Computed values

At the r2SCAN meta-GGA level, Ga<sub>2</sub>AsP(001) covered by Rh<sub>2</sub>Si shows an interfacial energy σ of 0.97 J/m^2. At the r2SCAN with HSE06 band edges level, lanthanum incorporated on the strontium sublattice in Sr<sub>2</sub>TiO(PO<sub>4</sub>)<sub>2</sub> (space group Cc, #9) (site 4a at 0 0.38 0.5, in the growth that favours it most) (remark: further charges may be stable) shows a defect formation enthalpy with the Fermi energy at midgap of -1.11 eV. At the r2SCAN meta-GGA level, Ag<sub>2</sub>BiMnS<sub>4</sub> (space group Pmn2<sub>1</sub>, #31) shows a mean atomic volume of 24.3 Å^3/atom. Experimentally, MoO3 (Pnma) has a highest zone-centre phonon of 1004 cm⁻¹ (298 K, b_u Mo-O stretch, infrared). According to r2SCAN meta-GGA, MoO3 (space group R3c) (remark: without LO-TO splitting) has an ω<sub>max</sub>(Γ) of 1021 1/cm. At the HSE06 hybrid DFT level, the (1 1 -1) Zn<sub>2</sub>Si<sub>2</sub>SbAs<sub>3</sub> surface (space group C2, #5) (outermost layer ZnSiSbAs, subsurface SiAs, from the bulk band edges) shows a surface electron affinity χ of 3.89 eV. According to r2SCAN meta-GGA, Cs<sub>2</sub>TcF<sub>6</sub> (space group P-3m1, #164) has an E<sub>hull</sub> of 0.0 meV atom⁻¹, an E<sub>coh</sub> of 4.32 eV/atom and a mass density of 4.68 g/cm³. At the r2SCAN meta-GGA level, a random solid solution of PdSe<sub>0.25</sub>S<sub>0.75</sub> (space group P4<sub>2</sub>/m, #84) shows a mixing energy of 6.7 meV atom⁻¹, an alloy interaction parameter of 0.071 eV per shared site, a mass density of 6.92 g/cm³ and a deviation from Vegard's law, (V − V<sub>Vegard</sub>)/V<sub>Vegard</sub> of 0.0 %. At the HSE06 hybrid DFT level, Mg<sub>3</sub>BN<sub>3</sub> (space group P6<sub>3</sub>/mmc, #194) shows a calculated VBM–CBM gap of 2.59 eV. According to HSE06 hybrid DFT, nitrogen incorporated on the selenium sublattice in wurtzite BeSe has a trap level E<sub>t</sub> − E<sub>v</sub> (1−/0) of 0.19 eV and a trap depth E<sub>c</sub> − E<sub>t</sub> (1−/0) of 3.93 eV. At the r2SCAN+rVV10 level, C2H10N2S4W (space group P212121) shows a cohesion energy calculated with SO coupling of 3.96 eV/atom. At the r2SCAN meta-GGA level, Sc<sub>2</sub>AsS (space group I4<sub>1</sub>/amd, #141) (spin-orbit: if heavy) shows a r2SCAN electron-phonon resistivity at 300 K in the lowest-resistivity direction, including any SOC correction of 18.65 micro-ohm cm, a maximum-to-minimum directional resistivity ratio from r2SCAN with any spin-orbit coupling correction of 1.05, a ρ<sub>ph</sub>(77 K) from Ziman's resistivity formula of 2.07 micro-ohm cm, a phonon-limited TCR at 300 K (r2SCAN, including any SOC correction) of 0.383 % per K, a τ<sub>Drude</sub> (300 K, r2SCAN, SOC-corrected where applicable) of 11.1 fs and a r2SCAN plasma energy including any spin-orbit correction of 4.83 eV. At the r2SCAN meta-GGA level, Rb3Ac(BO3)2 (space group P-3m1) (remark: has imaginary modes) shows a most imaginary phonon frequency of -26 1/cm, a frequency of the highest phonon mode of 1306 1/cm and a frequency of the highest longitudinal optical (LO) mode at the Γ point of 1304 1/cm. At the r2SCAN+rVV10 level, Rb<sub>2</sub>BaMgBr<sub>6</sub> (space group P2<sub>1</sub>/c, #14) shows an E<sub>hull</sub> of 50 meV atom⁻¹, an E<sub>coh</sub> of 3.50 eV/atom and a mass density of 3.82 g/cm³. At the r2SCAN meta-GGA level, LaVO<sub>4</sub> (space group I4<sub>1</sub>/a, #88) (at 300 K) shows a phononic part of the thermal conductivity of 5.0 W/(m K), an isotopically pure κ<sub>ph</sub> of 5.0 W/(m K), a lattice thermal conductivity at a grain size of 100 nm of 3.7 W/(m K), a phonon thermal diffusivity of 2.1 mm²/s, an isochoric heat capacity Cv of 2.34 MJ/(m³ K) and an anharmonic linewidth/frequency (heat-capacity-weighted, %) of 1.8. According to vdW-DF-cx, La<sub>2</sub>Ag<sub>3</sub>Al (space group Fmmm, #69) has a DOS within ~0.4 eV of E<sub>F</sub> of 0.824 states/eV per atom. At the DFT (PBEsol) level, Pt<sub>2</sub>CuZn (space group Pmmm, #47) shows a ΔE<sub>f</sub> of -0.36 eV/atom. According to r2SCAN meta-GGA, Cd<sub>5</sub>SSe<sub>3</sub>Te (space group I4mm, #107) has a ΔE<sub>f</sub> of -0.58 eV/atom. According to r2SCAN meta-GGA, YbAl<sub>3</sub>CmO<sub>7</sub> (space group Cmm2, #35) has a mean atoms-in-molecules (AIM) basin volume for Yb of 15.2 Å3, a mean atoms-in-molecules (AIM) basin volume for Al of 3.5 Å3, a Bader basin volume averaged over Cm sites of 17.7 Å3 and a mean atoms-in-molecules (AIM) basin volume for O of 15.7 Å3. According to r2SCAN+rVV10 with HSE06 band edges, YGe<sub>3</sub>(001) on a BAs(111)B substrate (remark: this method failed a lab check: a barrier's change between two metals on one substrate) has an n-type SBH of 1.57 eV and a p-type SBH of 0.18 eV. At the r2SCAN meta-GGA level, Rb2Li2CeO4 (space group C2/m) shows an energy offset between the first and second valence bands of 0.09 eV. Experimentally, HgS (phase not stated) has a surface ionisation energy of 5.9 eV (photoelectric threshold). At the DFT-LDA level, the (1 0 0) HgS surface (space group Pmn2<sub>1</sub>, #31) (15.3 Å film) shows an E<sub>vac</sub> − E<sub>VBM</sub> of 5.70 eV. At the PBEsol+D3(BJ) level, CuSi (space group Immm, #71) shows a mean atomic volume of 13.3 Å^3/atom. According to r2SCAN meta-GGA, MoSi2-type TaNi<sub>2</sub> has an electronic density of states N(E<sub>F</sub>) with SO coupling of 0.40 per eV per atom and a cohesion energy calculated with SO coupling of 5.87 eV/atom. According to r2SCAN with HSE06's shift, non-crystalline Nb<sub>2</sub>O<sub>5</sub>/Bi<sub>2</sub>O<sub>3</sub>-doped TiO<sub>2</sub> (11.5 mol% Nb<sub>2</sub>O<sub>5</sub> and 3.4 mol% Bi<sub>2</sub>O<sub>3</sub>) (remark: a learned potential made the glass) has a calculated Tauc gap of 3.93 eV and a RI at 633 nm of 2.358. According to r2SCAN+rVV10, K<sub>5</sub>HCl<sub>4</sub> (space group R-3m, #166) has a hydrogen electric field gradient (V<sub>zz</sub>) of -0.023 ×10²¹ V/m², a η of the EFG at H of 0.00, a H quadrupolar coupling constant C<sub>Q</sub> (absolute value) of 0.0016 MHz and a highest NQR transition frequency for H of 0.0012 MHz. According to r2SCAN meta-GGA, Ca<sub>3</sub>ScHf<sub>2</sub>P<sub>6</sub> (space group C2/m, #12) has a D(E<sub>F</sub>) of 0.21 per eV per atom. At the DFT (PBEsol) level, CuAgCoBr4 (space group I-4) (+3% uniaxial strain along [110], other dimensions held) shows a maximum site-projected spin moment of 2.288 Bohr magnetons, a strain energy per atom of 2.045 meV atom⁻¹ and an applied uniaxial stress (σ > 0 for tension) of 0.826 GPa. At the r2SCAN meta-GGA level, NiSbS (space group P21/c) shows a D(E<sub>F</sub>) of 0.41 per eV per atom. At the MACE-MPA-0 (machine-learned potential) level, V<sub>3</sub>Fe<sub>2</sub>Pt (space group P3m1, #156) (remark: without LO-TO splitting) shows an ω<sub>max</sub>(Γ) of 215 1/cm. At the r2SCAN+rVV10 shifted to the HSE06 gap level, C20H16N2 (space group P21) shows a real part of the refractive index for E ∥ b at 589 nm of 1.85, a refractive index at 589 nm in a direction 4° from the a axis of 1.94 and a principal refractive index at 589 nm (axis nearly normal to the ab plane) of 2.08. At the HISS+SOC level, HgZn<sub>4</sub>STe<sub>4</sub> (space group R3m, #160) shows a calculated VBM–CBM gap of 0.65 eV. At the HSE06 hybrid DFT level, Zn3Hg2S4Te (space group Imm2) shows a calculated VBM–CBM gap of 0.71 eV.